{"formula": "Li₂MnCoAs₂", "sg": "P4̄m2", "xc": "PBE", "remark": "doubtful", "volume of the unit cell [Å³]": 90.28, "number of formula units Z": 1}
{"formula": "YAg₅Zn₇", "sg": "Imm2", "xc": "r2SCAN", "volume of the unit cell (Z = 2) [Å³]": 443.0}
{"formula": "ruthenium", "sg": "Fm3̄m", "xc": "PBE", "volume of the unit cell (4 atoms) [Å³]": 55.79}
{"formula": "CaSn₂Se₃", "sg": "Immm", "xc": "SCAN", "volume of the unit cell (12 atoms) [Å³]": 326.2}
{"formula": "V₈Au", "sg": "I4/mmm", "xc": "r2SCAN", "volume of the unit cell [Å³]": 245.7, "number of formula units Z": 2}
{"formula": "Zr₂MoAg", "sg": "P4/mmm", "xc": "MACE-MPA-0 (machine-learned potential)", "volume of the unit cell (Z = 1) [Å³]": 78.07, "volume per atom [Å³]": 19.52}
{"formula": "LiCa", "sg": "Pm-3m", "xc": "PBEsol", "volume of the unit cell [Å³]": 61.22, "number of formula units Z": 1, "volume per atom [Å³]": 30.61}
{"formula": "Tb₃Se₄", "sg": "I4̄3d", "xc": "r2SCAN", "volume of the unit cell [Å³]": 656.6, "number of formula units Z": 4, "volume per atom [Å³]": 23.45}
{"formula": "MgScInAl", "sg": "Pmmm", "xc": "AM05", "volume of the unit cell (4 atoms) [Å³]": 79.23}
{"formula": "Ca₃V₂O₇", "sg": "Cm", "xc": "r2SCAN+U", "volume of the unit cell [Å³]": 554.4, "number of atoms in the cell": 48, "volume per atom [Å³]": 11.55}
{"formula": "tetragonal ZrOS", "sg": "P4/nmm", "xc": "PET-OMAD-S (machine-learned potential)", "volume of the unit cell (6 atoms) [Å³]": 80.48}
{"formula": "Ce₁₅B₈N₂₅", "sg": "R3̄c", "xc": "r2SCAN+rVV10", "volume of the unit cell (hexagonal axes) [Å³]": 3612, "number of atoms in the cell": 288}
{"formula": "Mo₂AsN", "sg": "P6̄m2", "xc": "r2SCAN", "volume of the unit cell (Z = 1) [Å³]": 51.49}
{"formula": "K₂MgBr₄", "sg": "I4/mmm", "xc": "r2SCAN+rVV10", "volume of the unit cell [Å³]": 444.5, "number of atoms in the cell": 14, "volume per atom [Å³]": 31.75}
{"formula": "NbNi₅", "sg": "P6̄2m", "xc": "vdW-DF-cx", "volume of the unit cell [Å³]": 68.81, "number of atoms in the cell": 6}
{"formula": "Y₂ScAlN₄", "sg": "R3̄m", "xc": "PBE", "volume of the unit cell (hexagonal axes) [Å³]": 296.5, "number of formula units Z": 3}